trigonal PbAg2Se2 (lead silver selenide) (#164); PET-OMAD-S (machine-learned potential); unit cell volume 117.8 Å³; number of atoms in the cell 5; volume per atom 23.57 Å³
rhombohedral Ag4Sn2Se5 (silver tin selenide) (#166); PBEsol; unit cell volume (hexagonal axes) 802.6 Å³; number of formula units Z 3
W2CoPtNi2 (P4mm); HSE06 (remark: doubtful); unit cell volume (6 atoms) 79.79 Å³; volume per atom 13.30 Å³
TiCrI6 (R3); PBE+D3(BJ); unit cell volume (hexagonal axes) 800.5 Å³; number of atoms in the cell 24
cubic ordered Ta0.5Nb0.5Mn2 (#216); PBEsol; unit cell volume (24 atoms) 305.1 Å³
tetragonal Ca2BiNbO6 (calcium bismuth niobium oxide) (#123); MACE-MPA-0 (machine-learned potential); unit cell volume (10 atoms) 151.7 Å³
trigonal ordered InAs0.375P0.125Sb0.5 (#156); PBE; unit cell volume 521.6 Å³; number of atoms in the cell 16
rhombohedral RbLi2InBr6 (rubidium lithium indium bromide) (#148); r2SCAN+rVV10; unit cell volume (hexagonal axes) 958.8 Å³; number of atoms in the cell 30
trigonal Ga5AlAs6 (gallium aluminum arsenide) (#156); PET-OMAD-S (machine-learned potential); unit cell volume (Z = 1) 273.0 Å³
cubic intermetallic Zr6Ir7Al16 (#225); r²SCAN; unit cell volume (Z = 4) 1855 Å³; volume per atom 15.99 Å³
orthorhombic Mn2Ni5Si (manganese nickel silicide) (#55); MACE-MPA-0 (machine-learned potential); unit cell volume (Z = 2) 185.4 Å³
LiVF5 (C2/c); r2SCAN+U; unit cell volume (28 atoms) 342.2 Å³
monoclinic K2CdThS4 (potassium cadmium thorium sulfide) (#10); PET-MAD-S 1.6+D3(BJ) (machine-learned potential); unit cell volume 208.0 Å³; number of atoms in the cell 8
hexagonal ordered Ta0.5Nb0.5Te (#189); HSE12; unit cell volume (12 atoms) 251.0 Å³; volume per atom 20.92 Å³
trigonal silver dicyanamide (AgC2N3); r2SCAN+D4; unit cell volume 245.5 Å³; number of formula units Z 3
orthorhombic Cd4HgS5 (cadmium mercury sulfide) (#44); r2SCAN+rVV10; unit cell volume 502.8 Å³; number of formula units Z 2
rhombohedral intermetallic SrMg2Ag2Ga2 (#166); r²SCAN; unit cell volume (hexagonal axes, Z = 3) 467.7 Å³; volume per atom 22.27 Å³
hexagonal Na2PdTe (sodium palladium telluride) (#194); PBE; unit cell volume (Z = 2) 193.4 Å³; volume per atom 24.18 Å³
tetragonal intermetallic ZnTiPt6 (#123); PBEsol; unit cell volume (Z = 1) 117.1 Å³; volume per atom 14.63 Å³
tetragonal NaLiSn4Cl10 (sodium lithium tin chloride) (#97); PET-MAD-S 1.6 (machine-learned potential); unit cell volume 840.6 Å³; number of formula units Z 2
NbRhSb (F-43m); r²SCAN; unit cell volume 237.2 Å³; number of atoms in the cell 12; volume per atom 19.77 Å³
cubic titanium(III) phosphide (#225); rSCAN; unit cell volume (Z = 4) 123.2 Å³
monoclinic ordered ZnSi0.5Ge0.5P2 (#7); LDA; unit cell volume (16 atoms) 299.9 Å³; volume per atom 18.74 Å³
hexagonal Al3As2Sb (#186); r²SCAN; unit cell volume (12 atoms) 299.8 Å³